Simulation summary

AuCu4Sc (space group F-43m, No. 216), 197Au Mössbauer effect; DFT-r2SCAN; quadrupole splitting (Au): 0.00 mm/s